Computed values

[PET-OMat-S+D3(BJ) (machine-learned potential)] WV2MoO10 (space group P-4, No. 81): conventional cell volume = 190.7 Å³, number of formula units Z = 1
[HSE06] Tl3In2Cl2Br3 (space group Cm, No. 8): conventional cell volume = 730.9 Å³, number of formula units Z = 2, volume per atom = 36.55 Å³
[r²SCAN] Fe3Ni6Ge (space group P21/m): conventional cell volume (20 atoms) = 225.0 Å³
[r²SCAN] cubic Laves phase ytterbium dialuminide: conventional cell volume = 480.2 Å³, number of atoms in the cell = 24, volume per atom = 20.01 Å³
[PBEsol] Ba3SrMg4 (space group P4/mmm): conventional cell volume (8 atoms) = 305.2 Å³
[revTPSS] Sr2ZnTeO6 (space group Fm-3m, No. 225): conventional cell volume (40 atoms) = 508.7 Å³
[AM05] rutile-type cobalt(II) fluoride: conventional cell volume = 68.34 Å³, number of formula units Z = 2
[revPBE] InAl5N6 (space group R32): conventional cell volume (hexagonal axes, 36 atoms) = 396.4 Å³
[r2SCAN+rVV10] ThZr2 (space group P6/mmm): conventional cell volume = 79.80 Å³, number of formula units Z = 1
[MACE-MPA-0 (machine-learned potential)] Co6Zn2CSe (space group P4/mmm): conventional cell volume (Z = 1) = 131.5 Å³
[MS0] magnesium metasilicate post-perovskite: conventional cell volume = 162.8 Å³, number of atoms in the cell = 20
[r²SCAN] Mg3PdCu (space group Cmcm): conventional cell volume = 336.6 Å³, number of formula units Z = 4
[TPSS] ZrMoN2 (space group P312, No. 149): conventional cell volume = 133.8 Å³, number of formula units Z = 3
[r²SCAN] Mg10V2O13 (space group P-1, No. 2): conventional cell volume (Z = 1) = 239.5 Å³
[r²SCAN] Sc4SnS8 (space group C2/m, No. 12): conventional cell volume = 583.7 Å³, number of formula units Z = 2, volume per atom = 22.45 Å³
[SevenNet-l3i5 (machine-learned potential)] Ta3NbN4O4 (space group C2, No. 5): conventional cell volume (24 atoms) = 321.9 Å³
[PBEsol] CuPt-ordered Ga2PAs (space group R3m, No. 160): conventional cell volume (hexagonal axes, 12 atoms) = 255.8 Å³
[r2SCAN+D3(BJ)] SrSbAs2 (space group C2/m, No. 12): conventional cell volume = 446.6 Å³, number of formula units Z = 4, volume per atom = 27.91 Å³
[r²SCAN] Sn7NbS12 (space group Pm, No. 6): conventional cell volume (20 atoms) = 488.4 Å³
[PBEsol] yttrium tantalate (space group P21, No. 4): conventional cell volume = 140.7 Å³, number of formula units Z = 2, volume per atom = 11.73 Å³
[MACE-MPA-0 (machine-learned potential)] Sr4AlGa3O10 (space group Fmm2, No. 42): conventional cell volume = 993.8 Å³, number of formula units Z = 4
[PET-OMat-S (machine-learned potential)] CoAu5Sn2 (space group Pm, No. 6): conventional cell volume (Z = 1) = 156.3 Å³
[r²SCAN] ZrTaC2 (space group P4/mmm, No. 123): conventional cell volume = 48.00 Å³, number of formula units Z = 1
[HSE06] CsKNaAs (space group P-3m1, No. 164): conventional cell volume (Z = 2) = 301.6 Å³
[r²SCAN] ZrMo2 (space group P63/mmc, No. 194): conventional cell volume (Z = 4) = 219.2 Å³, volume per atom = 18.27 Å³
[PBE] tausonite (strontium titanate): conventional cell volume = 61.07 Å³, number of atoms in the cell = 5, volume per atom = 12.21 Å³
[r²SCAN] NpCo2 (space group R-3m, No. 166) (remark: doubtful: the cells may be in different spin or electronic states, so their differences needn't come from the stated change): conventional cell volume (hexagonal axes, 18 atoms) = 261.9 Å³
[r2SCAN+rVV10] Rb3PbF7 (space group Cm, No. 8): conventional cell volume = 424.8 Å³, number of atoms in the cell = 22
[r²SCAN] Gd3CdAlS7 (space group P63): conventional cell volume (Z = 2) = 521.5 Å³
[LDA] SnSiO4 (space group Cmmm, No. 65): conventional cell volume = 118.2 Å³, number of formula units Z = 2
[r²SCAN] TaWIrPt5 (space group Amm2, No. 38): conventional cell volume (16 atoms) = 244.8 Å³
[r²SCAN] NaPt3O6 (space group Cmmm, No. 65): conventional cell volume (20 atoms) = 231.2 Å³, volume per atom = 11.56 Å³